Simulation summary

We ran r²SCAN on SrCaZn2Sn2 (space group P3m1) (remark: doubtful: it relaxed to a cell whose proportions differ from the given one's by over 8%) and found that its unit-cell volume (6 atoms) is 159.3 Å³.
When Hg₂I₄BrCl (space group P1, triclinic) is calculated with PET-MAD-S 1.6+D3(BJ) (machine-learned potential), the volume of the conventional unit cell is 297.9 Å³, the number of formula units Z is 1 and the volume per atom is 37.24 Å³.
We ran HSE06 on PdNiLi₂Cs₂Se₄ (space group Pmm2, orthorhombic) and found that its unit cell volume (Z = 1) is 301.9 Å³ and its volume per atom is 30.19 Å³.
We ran LDA on Ta2Ti (space group I4/mmm) and found that its volume of the unit cell (Z = 2) is 100.4 Å³.
When intermetallic TiCrAl₆ (space group P4/mmm, tetragonal) is calculated with PBEsol, the cell volume V (8 atoms) is 118.6 Å³.
When intermetallic MgHfRhGa (space group F4̄3m, cubic) is calculated with MS0, the unit cell volume (16 atoms) is 264.4 Å³ and the volume per atom is 16.52 Å³.
When Ta₂NbN₃ (tantalum niobium nitride) (space group Pmc2₁, orthorhombic) is calculated with PBE, the conventional cell volume is 138.6 Å³ and the number of atoms in the cell is 12.
When Na2HgNiF7 (space group Imma) is calculated with r2SCAN+U, the unit cell volume (44 atoms) is 574.6 Å³ and the volume per atom is 13.06 Å³.
When Zr₂GeO₆ (space group P1̄, triclinic) is calculated with r²SCAN, the unit-cell volume is 389.2 Å³ and the number of formula units Z is 4.
We ran PBEsol on Ge₉C (space group Imm2, orthorhombic) and found that its volume of the conventional unit cell (20 atoms) is 407.5 Å³.
When Rb3N (space group Pm-3m) is calculated with LDA, the unit cell volume (Z = 1) is 183.6 Å³.
We ran r²SCAN on CrLaOSe₂ (space group C2/m, monoclinic) and found that its cell volume V (Z = 4) is 383.4 Å³.
When Hg₄SSe₂Te (space group R3m, rhombohedral) is calculated with PET-OMat-S (machine-learned potential), the cell volume V (hexagonal axes) is 752.2 Å³ and the number of formula units Z is 3.
When RaBaS₂ (radium barium sulfide) (space group R3̄m, rhombohedral) is calculated with HSE06, the unit cell volume (hexagonal axes) is 412.8 Å³, the number of formula units Z is 3 and the volume per atom is 34.40 Å³.
We ran PBEsol on NaKAuAs (space group Ama2) and found that its unit cell volume is 412.9 Å³ and its number of atoms in the cell is 16.
When isoferroplatinum (FePt₃) is calculated with r²SCAN, the cell volume V (4 atoms) is 58.84 Å³ and the volume per atom is 14.71 Å³.
When Ba₃P₄ (barium phosphide) (space group Fdd2, orthorhombic) is calculated with PET-OMAD-S+D3(BJ) (machine-learned potential), the unit cell volume is 1543 Å³, the number of atoms in the cell is 56 and the volume per atom is 27.56 Å³.
We ran BEEF-vdW on Hf₂N (hafnium nitride) (space group P3̄m1, trigonal) and found that its cell volume is 46.88 Å³, its number of atoms in the cell is 3 and its volume per atom is 15.63 Å³.
When SnSi₃Ge₄ (space group P4̄3m, cubic) is calculated with GFN1-xTB (tight binding), the unit-cell volume is 192.6 Å³ and the number of formula units Z is 1.
We ran PBEsol on intermetallic Ni₇Ag (space group Fm3̄m, cubic) and found that its unit-cell volume is 357.8 Å³ and its number of formula units Z is 4.
When BaRh2GaAs (space group I4mm) is calculated with PBEsol, the unit cell volume is 204.2 Å³, the number of atoms in the cell is 10 and the volume per atom is 20.42 Å³.
We ran r2SCAN+rVV10 on Au₈NiCs₈I₁₅Br₈ (space group P1, triclinic) and found that its unit cell volume (40 atoms) is 1526 Å³.
We ran r²SCAN on intermetallic NpAuHg (space group P6₃/mmc, hexagonal) and found that its cell volume is 137.9 Å³, its number of atoms in the cell is 6 and its volume per atom is 22.98 Å³.
We ran r2SCAN+rVV10 on C₁₁H₁₄N₂OS (space group P1̄, triclinic) and found that its unit cell volume is 533.6 Å³, its number of atoms in the cell is 58 and its volume per atom is 9.200 Å³.